Calculations on cubic barium iridium platinum oxide Ba2IrPtO6 (space group Fm-3m) with HSE (remark: not the ground state) yield a total magnetic moment per formula unit of 2.84 μB.

With r2SCAN+rVV10, we obtain for triclinic indium tin bromide In2SnBr6 (space group P-1) a total magnetic moment of 0.00 μB per formula unit.

Calculations on Mg12Zn12In2Te13Se13 (space group R3) with HSEsol yield a net magnetic moment of 0.00 μB per formula unit.

With r²SCAN, we obtain for tetragonal intermetallic TiNb2Mn3 (space group P4/mmm) a total magnetization per formula unit of 0.43 Bohr magnetons.

With r²SCAN, we obtain for Ba3Sc2IrO9 (space group Immm) a total spin moment per formula unit of 0.00 μB.

Calculations on cubic lead titanium fluoride PbTiF6 (space group F-43m) with r²SCAN yield a total magnetic moment of 0.00 μB/formula unit.

Calculations on cubic intermetallic Th6Mn23 (space group Fm-3m) with r²SCAN yield a magnetic moment per formula unit of 29.62 μB.

With rev-vdW-DF2, we obtain for hexagonal manganese germanide Mn2Ge (space group P63/mmc) (remark: other calculations of this phase find no net moment) a magnetic moment of 4.17 μB per formula unit.